First-principles data

Task: estimate the HSE06 hybrid DFT result for a nearest-neighbor C_Al–Hf_Al pair in sapphire (Al2O3) (remark: C_Al–Hf_Al(0) has rearranged away from the named sites).
Answer: metastable transition level above valence band (+1/0) 4.16 eV, metastable transition level below conduction band (+1/0) 3.95 eV, metastable transition level above valence band (0/-1) 5.90 eV and metastable transition level below conduction band (0/-1) 2.20 eV

Q: What does r2SCAN meta-GGA give for the (001) surface plane of monoclinic Ca3MoO6 (calcium molybdenum oxide) (space group P21/c, no. 14) (against: SiC) (remark: from the mean of two faces 0.9 eV apart; about 0.8 eV more on a face of like energy)?
A: The surface semilocal ionisation energy is 5.77 eV and the surface semilocal electron affinity is 2.99 eV.

Task: estimate the r2SCAN + spin-orbit coupling result for electrons in monoclinic Zn2Ge2As3P (space group C2, no. 5) (remark: The undoped crystal's own electrons and holes change the coefficient by 10 μV/K or more up to 10¹⁸ per cm³ at 900 K, and the second set's often at heavier doping and lower temperature too. Those values hang on the gap, and on giving electrons and holes the same relaxation time. r2SCAN usually makes a gap too narrow. HSE06 gives these bands a gap of 1.30 eV).
Answer: highest power factor over relaxation time (300 K) 15 ×10¹⁰ W/(m K² s), highest power factor over relaxation time (600 K) 50 ×10¹⁰ W/(m K² s) and highest power factor over relaxation time (900 K) 92 ×10¹⁰ W/(m K² s)

Q: What does MACE-MPA-0 (machine-learned potential) give for NiPd5C2 (space group C2)?
A: The energy of formation is 0.23 eV per atom.

Q: What does HSE06 hybrid DFT give for Ti2MoAlN2 (space group Imm2)?
A: The energy of formation is -0.85 eV per atom.

Q: What does r2SCAN with HSE06 band edges give for a Pd_Zn center in rhombohedral ZnPdF6 (zinc palladium fluoride) (space group R-3, no. 148) (remark: further charges may be stable)?
A: The transition level above valence band (+2/+1) is 1.00 eV, the transition level below conduction band (+2/+1) is 2.87 eV, the transition level above valence band (+1/0) is 1.85 eV and the transition level below conduction band (+1/0) is 2.02 eV.

Q: What does r2SCAN+U give for trigonal Ti2V4O9 (titanium vanadium oxide) (space group P-3c1, no. 165)?
A: The distance to the next valence band of its spin is 0.02 eV.

Q: What does r2SCAN meta-GGA give for rhombohedral Y-Ru-Pd compound Y4Ru2Pd (space group R-3m, no. 166)?
A: The shear modulus is 30.2 GPa, the Young's modulus is 81.6 GPa, the Poisson ratio is 0.35, the density is 6.99 g/cm³, the hydrostatic bulk modulus is 90.0 GPa and the universal anisotropy index is 2.0.

Task: estimate the r2SCAN+rVV10 result for InGaP2 (112) [P-4m2] [zincblende (110)] grown on AlGaAs2 (112) [P-4m2] [zincblende (110)], coincidence cell 2 (remark: not checked against measurements).
Answer: valence offset (film less substrate) -0.09 eV and conduction offset (film less substrate) -0.08 eV

Task: estimate the r2SCAN meta-GGA result for tetragonal SmMg2H7 (samarium magnesium hydride) (space group P41212, no. 92).
Answer: strongest infrared line 564 cm-1, strongest infrared line's intensity 6386 km/mol, total infrared intensity 26784 km/mol and highest polar longitudinal frequency 1372 cm-1

Q: What does r2SCAN meta-GGA give for triclinic Ba7Ag(BO3)6 (space group P-1, no. 2)?
A: The gap slope with pressure is 54.6 meV/GPa, the theoretical gap slope with log volume is -3.23 eV, the theoretical least direct gap slope with log volume is -3.20 eV and the hydrostatic bulk modulus is 59.1 GPa.

Task: estimate the HSE06 + spin-orbit coupling result for AuAlTe (space group C2/m).
Answer: undoped conductivity over relaxation time (best conducting, 300 K) 54 ×10¹⁸ per Ω m s, undoped conductivity over relaxation time (best conducting, 600 K) 57 ×10¹⁸ per Ω m s, undoped conductivity over relaxation time (best conducting, 900 K) 63 ×10¹⁸ per Ω m s, undoped conductivity over relaxation time (second, 300 K) 52 ×10¹⁸ per Ω m s, undoped conductivity over relaxation time (second, 600 K) 55 ×10¹⁸ per Ω m s and undoped conductivity over relaxation time (second, 900 K) 60 ×10¹⁸ per Ω m s

Q: What does r2SCAN meta-GGA give for orthorhombic Ti-Pd-Cu compound TiPd2Cu (space group Pmmn, no. 59)?
A: The quadrupole coupling size (Pd) is 47.0 MHz, the highest NQR line (Pd) is 13.5 MHz, the field gradient Vzz (Cu) is 4.13 ×10²¹ V/m², the field gradient's asymmetry (Cu) is 0.27, the quadrupole coupling size (Cu) is 22.0 MHz and the highest NQR line (Cu) is 11.1 MHz.

Q: What does r2SCAN meta-GGA give for rhombohedral NaBa3SbO6 (space group R-3c, no. 167) (at 300 K)?
A: The median free path (heat carriers) is 42 nm, the median speed (heat carriers) is 2.5 km/s and the median lifetime (heat carriers) is 16 ps.

Q: What does r2SCAN meta-GGA give for monoclinic ScAl7N8 (scandium aluminum nitride) (space group Cm, no. 8)?
A: The mean linear thermal expansion (1300 K) is 5.9 ppm/K.

Q: What does r2SCAN shifted to the HSE06 gap give for trigonal TlMnPaO6 (thallium manganese protactinium oxide) (space group P312, no. 149)?
A: The onset of direct absorption at 1 per μm is 3.53 eV, the theoretical onset above band gap is 0.20 eV, the onset of direct absorption at 10 per μm is 3.69 eV, the direct absorption at 589 nm is 0.00 per μm and the efficiency of an ideal solar cell 0.5 μm thick by direct absorption is 1.2 %.